Ra2CrTaO6 (space group Fm-3m) / r2SCAN+U / m_e* 0.82 m0
SrIn2O4 (space group C2/m, No. 12), lattice parameters set to SrBi2O4 values / rev-vdW-DF2 / m_e* 0.25 m0
Ti8O15 (space group P1, No. 1) / r2SCAN+U / m_e* 5.20 m0
CdMn2SnO6 (space group R3, No. 146) / HSE06 / m_e* 1.37 m0